Simulation summary

Task: estimate the r2SCAN result for LaMgGa3 intermetallic [No. 119].
Answer: first-neighbor distance r(Ga–Ga) 2.49 Å, nearest-neighbour bond length d(Mg–Ga) 2.68 Å and nearest-neighbour bond length d(La–Ga) 3.32 Å

Q: What does r²SCAN+rVV10 give for GaHSe [No. 8]?
A: The first-neighbor distance r(H–H) is 0.74 Å, the first-neighbor distance r(Ga–Ga) is 2.43 Å and the nearest-neighbour bond length d(Ga–Se) is 2.46 Å.

Task: estimate the r2SCAN result for Fe2RhIr6 [P-1].
Answer: nearest-neighbour bond length d(Fe–Ir) 2.64 Å, first-neighbor distance r(Ir–Ir) 2.65 Å and nearest-neighbour bond length d(Rh–Ir) 2.69 Å

Q: What does r²SCAN+rVV10 give for YAgBi2 intermetallic [No. 129]?
A: The nearest-neighbour bond length d(Ag–Bi) is 2.96 Å, the first-neighbor distance r(Bi–Bi) is 3.15 Å and the nearest-neighbour bond length d(Y–Bi) is 3.24 Å.

Q: What does r2SCAN give for NiPdZn2 intermetallic [No. 123]?
A: The nearest-neighbour bond length d(Ni–Zn) is 2.57 Å and the nearest-neighbour bond length d(Pd–Zn) is 2.57 Å.

Task: estimate the r2SCAN result for scandium cobalt selenide (Sc6CoSe2) [No. 189].
Answer: nearest-neighbour bond length d(Sc–Co) 2.58 Å and nearest-neighbour bond length d(Sc–Se) 2.88 Å

Task: estimate the r2SCAN result for La2Rh3In5 intermetallic [No. 36].
Answer: nearest-neighbour bond length d(La–Rh) 2.67 Å and nearest-neighbour bond length d(Rh–In) 2.74 Å

Q: What does r2SCAN give for Ba3Pd3Sn2 [Pnma]?
A: The nearest-neighbour bond length d(Pd–Sn) is 2.65 Å and the nearest-neighbour bond length d(Ba–Pd) is 3.05 Å.

Task: estimate the r2SCAN result for Sr4PdCu3 intermetallic [No. 25].
Answer: first-neighbor distance r(Cu–Cu) 2.49 Å, nearest-neighbour bond length d(Pd–Cu) 2.61 Å, nearest-neighbour bond length d(Sr–Cu) 3.12 Å and nearest-neighbour bond length d(Sr–Pd) 3.16 Å

Q: What does r2SCAN give for silver scandium zirconium sulfide (Ag2ScZr2S6) [No. 162]?
A: The nearest-neighbour bond length d(Sc–S) is 2.58 Å, the nearest-neighbour bond length d(Zr–S) is 2.59 Å and the nearest-neighbour bond length d(Ag–S) is 2.76 Å.

Q: What does r²SCAN+U+rVV10 give for Br2FKMn [No. 123]?
A: The nearest-neighbour bond length d(Mn–F) is 2.02 Å, the nearest-neighbour bond length d(Mn–Br) is 2.73 Å and the nearest-neighbour bond length d(K–Br) is 3.40 Å.

Task: estimate the r2SCAN result for CrCmOS2 [No. 12].
Answer: nearest-neighbour bond length d(Cr–O) 1.96 Å, minimum Cm–O interatomic distance 2.30 Å and nearest-neighbour bond length d(Cr–S) 2.42 Å

Task: estimate the r2SCAN result for Pt2ZnGa2 [P-3m1].
Answer: nearest-neighbour bond length d(Pt–Ga) 2.49 Å and nearest-neighbour bond length d(Pt–Zn) 2.60 Å

Task: estimate the r2SCAN result for VNiPd [C2/m].
Answer: nearest-neighbour bond length d(V–Ni) 2.47 Å and nearest-neighbour bond length d(Ni–Pd) 2.59 Å

Task: estimate the r²SCAN+U+rVV10 result for cesium cobalt rhodium chloride (CsCoRhCl6) [No. 5].
Answer: nearest-neighbour bond length d(Rh–Cl) 2.35 Å, nearest-neighbour bond length d(Co–Cl) 2.44 Å and nearest-neighbour bond length d(Cs–Cl) 3.40 Å

Task: estimate the r2SCAN result for LiPrHf2N4 [Cmcm].
Answer: nearest-neighbour bond length d(Li–N) 1.89 Å, nearest-neighbour bond length d(Hf–N) 2.15 Å and nearest-neighbour bond length d(Pr–N) 2.46 Å